DFT results

compound & symmetry & theory & gap slope with pressure [meV/GPa] & calculated gap slope with log volume [eV] & calculated least direct gap slope with log volume [eV] & hydrostatic bulk modulus [GPa] \\
\hline
PaBiO4 & No. 141 & DFT-r2SCAN & -1.2 & 0.24 & -0.47 & 196 \\